First-principles data

Formula, Symmetry, Functional, Result
InAl5As4Sb2, P3m1, PBEsol, cell volume V 307.7 Å³; number of formula units Z 1; volume per atom 25.64 Å³
CsSbTeO6, Imma, HSE06, cell volume V (36 atoms) 533.2 Å³
YScPdZn, Amm2, r2SCAN, cell volume V 167.4 Å³; number of formula units Z 2
Sc3Ru2Ga, P4/mmm, r2SCAN, cell volume V (Z = 1) 102.8 Å³
La2CuSi, Pmmm, optB88-vdW, cell volume V 99.49 Å³; number of atoms in the cell 4
La2Cu4O7, C2/m, r2SCAN+rVV10, cell volume V (26 atoms) 358.0 Å³
pyrite-type SiAs2, Pa-3, PBEsol, cell volume V (Z = 4) 218.5 Å³
BaHfP2, R-3m, HSE06, "cell volume V (hexagonal axes, 12 atoms) 293.6 Å³"